compound	symmetry	functional	cell volume V [Å³]	number of formula units Z	volume per atom [Å³]
AgCuPdIn	F-43m	PET-MAD-S 1.6 (machine-learned potential)	255.6	4	15.98